Computed values

Calculations on PdSrS₂O [#63] with PBEsol+DMFT yield a Sommerfeld constant of 8.390 mJ/(mol K²). Calculations on AuMoZr₂ [#123] (+0.75% shear, axes [100] and [001]) with PBEsol+DMFT yield a Sommerfeld constant of 7.264 mJ/(mol K²). Calculations on TiTaHfSi₆ [#3] with PBEsol+DMFT yield a Sommerfeld constant of 6.048 mJ/(mol K²). Calculations on 1T-vanadium diselenide (VSe2) [#164] with PBEsol+DMFT yield a Sommerfeld constant of 12.288 mJ/(mol K²). Calculations on CdI2-type titanium ditelluride (TiTe2) with PBEsol+DMFT yield a Sommerfeld constant of 3.816 mJ/(mol K²). With PBEsol+DMFT, we obtain for FeSn2 [I4/mcm] (remark: not the ground state) a Sommerfeld constant of 58.77 mJ/(mol K²). With PBEsol+DMFT, we obtain for Ru₇W₆ [#166] a Sommerfeld constant of 34.53 mJ/(mol K²). Calculations on Mn₂SrP₂ [#164] (constrained to the CaMn₂P₂ lattice) with PBEsol+DMFT yield a Sommerfeld constant of 57.75 mJ/(mol K²). Calculations on Sn₂AuCo [#164] with PBEsol+DMFT yield a Sommerfeld constant of 6.496 mJ/(mol K²). With PBEsol+DMFT, we obtain for Ni₃PtCo₂ [#156] ((0001) in-plane biaxial strain of -3.6%) a Sommerfeld constant of 92.76 mJ/(mol K²). With PBEsol+DMFT, we obtain for SnTi₃C [#221] a Sommerfeld constant of 13.005 mJ/(mol K²). Calculations on ZnTi₂N [#166] (+0.8% [1-100] uniaxial strain) with PBEsol+DMFT yield a Sommerfeld constant of 8.468 mJ/(mol K²). With PBEsol+DMFT, we obtain for SnTi₃ [#221] a Sommerfeld constant of 18.604 mJ/(mol K²). Calculations on Co3PtN [P-4m2] with PBEsol+DMFT (remark: not the ground state) yield a Sommerfeld constant of 85.10 mJ/(mol K²). Calculations on Ag₂Ni₃Ba [#191] (constrained to the BaPt₃Ag₂ lattice) with PBEsol+DMFT yield a Sommerfeld constant of 54.858 mJ/(mol K²). Calculations on paramontroseite VO2 [Pnma] (-2.4% biaxial strain in the (010) plane) with PBEsol+DMFT yield a Sommerfeld constant of 24.642 mJ/(mol K²). With PBEsol+DMFT, we obtain for the (100) surface of CoPdAs6 [C2/m] (8.4 Å film) a Sommerfeld constant of 4.928 mJ/(mol K²). With PBEsol+DMFT, we obtain for AgCo₃ [#187] a Sommerfeld constant of 68.36 mJ/(mol K²). Calculations on WMoTa₂N₄ [#38] with PBEsol+DMFT yield a Sommerfeld constant of 7.328 mJ/(mol K²). Calculations on Nb₃Te₂ [#69] with PBEsol+DMFT yield a Sommerfeld constant of 6.015 mJ/(mol K²). With PBEsol+DMFT, we obtain for InV₂FeN [#123] a Sommerfeld constant of 41.750 mJ/(mol K²). Calculations on TiHfSe₂Te₂ [#10] with PBEsol+DMFT yield a Sommerfeld constant of 3.510 mJ/(mol K²). In experiments on Ti (P63/mmc), the Sommerfeld coefficient is 3.3 mJ/(mol K²) (α, A3). Calculations on α-Ti [P63/mmc] with PBEsol+DMFT yield a Sommerfeld constant of 2.667 mJ/(mol K²). Calculations on VTiS₄ [#164] (constrained to the HfVS₄ lattice) with PBEsol+DMFT yield a Sommerfeld constant of 34.014 mJ/(mol K²). With PBEsol+DMFT, we obtain for the (110) surface of TiNbWAl [P4mm] (6.9 Å film) a Sommerfeld constant of 9.152 mJ/(mol K²). Calculations on ScAlRh2 [Fm-3m] with PBEsol+DMFT yield a Sommerfeld constant of 1.304 mJ/(mol K²). Calculations on VWSTe₃ [#156] with PBEsol+DMFT yield a Sommerfeld constant of 23.448 mJ/(mol K²). Calculations on CoAu5In2Bi2 [P3m1] (at 2 GPa) with PBEsol+DMFT yield a Sommerfeld constant of 13.44 mJ/(mol K²). Calculations on NiPdSr₂As₄ [#6] with PBEsol+DMFT yield a Sommerfeld constant of 6.064 mJ/(mol K²). Calculations on the (111) face of In₂Ti₆N [#225] (4.8 Å thick) with PBEsol+DMFT yield a Sommerfeld constant of 54.270 mJ/(mol K²). Calculations on Cu₆PtNiIr₂ [#6] with PBEsol+DMFT yield a Sommerfeld constant of 19.02 mJ/(mol K²). Calculations on V₂Sc₂O₇ [#12] with PBEsol+DMFT yield a Sommerfeld constant of 135.7 mJ/(mol K²).